Simulation summary

At the r²SCAN level, the 121Sb Mössbauer effect in LuLi3Sb2 [P-3m1] shows a Sb Mössbauer isomer shift with respect to InSb of 1.81 mm/s and an eQV_zz(Sb) of 0.00 mm/s.
At the r²SCAN+rVV10 level, the 121Sb Mössbauer spectrum of CuAu-ordered Ga2SbAs [P-4m2] shows a Sb Mössbauer isomer shift with respect to InSb of 0.97 mm/s, an eQV_zz(Sb) of -1.34 mm/s, a main component Vzz of the EFG tensor at Sb of 3.07 ×10²¹ V/m² and an EFG asymmetry parameter η at the Sb site of 0.00.
According to r²SCAN, the 121Sb Mössbauer effect in SrBa3Sb2O9 [P-3m1] has a Sb Mössbauer isomer shift with respect to InSb of 7.52 mm/s, an eQV_zz(Sb) of -3.69 mm/s, a main component Vzz of the EFG tensor at Sb of 8.41 ×10²¹ V/m² and an EFG asymmetry parameter η at the Sb site of 0.00.
At the r²SCAN level, the 121Sb Mössbauer effect in ScLa2SbO7 [Imma] shows a Sb Mössbauer isomer shift with respect to InSb of 7.91 mm/s, an eQV_zz(Sb) of -5.33 mm/s, a main component Vzz of the EFG tensor at Sb of 12.1 ×10²¹ V/m² and an EFG asymmetry parameter η at the Sb site of 0.26.
According to r²SCAN+rVV10, the 121Sb Mössbauer spectrum of Ba2SbTeSe5 [Cmc21] has a Sb Mössbauer isomer shift with respect to InSb of -3.31 mm/s, an eQV_zz(Sb) of 5.04 mm/s, a main component Vzz of the EFG tensor at Sb of -11.5 ×10²¹ V/m² and an EFG asymmetry parameter η at the Sb site of 0.23.
According to r²SCAN, the 121Sb Mössbauer effect in Au5Cu6Sb [Immm] has a Sb Mössbauer isomer shift with respect to InSb of -0.67 mm/s, an eQV_zz(Sb) of 2.93 mm/s, a main component Vzz of the EFG tensor at Sb of -6.68 ×10²¹ V/m² and an EFG asymmetry parameter η at the Sb site of 0.60.
At the r²SCAN+rVV10 level, the 121Sb Mössbauer effect in Bi3SbSe6 [P21/m] shows a Sb Mössbauer isomer shift with respect to InSb of -5.84 mm/s, an eQV_zz(Sb) of 6.85 mm/s, a main component Vzz of the EFG tensor at Sb of -15.6 ×10²¹ V/m² and an EFG asymmetry parameter η at the Sb site of 0.14.
According to r²SCAN, the 121Sb Mössbauer spectrum of Sc4Sb2O [I4/mmm] has a Sb Mössbauer isomer shift with respect to InSb of 2.13 mm/s, an eQV_zz(Sb) of -0.08 mm/s, a main component Vzz of the EFG tensor at Sb of 0.176 ×10²¹ V/m² and an EFG asymmetry parameter η at the Sb site of 0.00.